Computed values

[r2SCAN] Th2VN3 (thorium vanadium nitride) (space group No. 71): magnetic moment per formula unit = 0.00 μB
[r²SCAN+rVV10] GaAl5Sb6 (space group P31m): magnetic moment per formula unit = 0.00 μB
[LDA] Cr2MoAu12 intermetallic (space group No. 87) (remark: another spin order may be lower): magnetic moment per formula unit = 7.83 μB
[r²SCAN+rVV10] Lu3AsSeS (space group No. 44): magnetic moment per formula unit = 0.00 μB
[PBEsol] CsZr6Te2 (cesium zirconium telluride) (space group No. 139): magnetic moment per formula unit = 0.00 μB
[r2SCAN] Mn4CoSb4 (manganese cobalt antimonide) (space group No. 25): magnetic moment per formula unit = 16.01 μB
[PBE+U] Cr2SiO4 (space group Fddd): magnetic moment per formula unit = 0.00 μB
[PBEsol] HfVP (hafnium vanadium phosphide) (space group No. 139): magnetic moment per formula unit = 0.00 μB
[r2SCAN] BaTa3O8 (barium tantalum oxide) (space group No. 65): magnetic moment per formula unit = 0.00 μB
[r²SCAN+rVV10] MnZn2Ga2P4 (manganese zinc gallium phosphide) (space group No. 113): magnetic moment per formula unit = 0.00 μB
[r²SCAN+rVV10] V2Ga5 intermetallic (space group No. 127): magnetic moment per formula unit = 0.00 μB
[AM05] Sc2FeCo3 intermetallic (space group No. 166): magnetic moment per formula unit = 2.86 μB